{"formula": "LiTbSe2", "sg": "R-3m", "case": "interstitial H", "xc": "DD-RSH-CAM", "remark": "4f levels left out", "(+/−) level relative to the valence band maximum [eV]": 1.70, "(+/−) level's depth below the conduction band minimum [eV]": 0.96}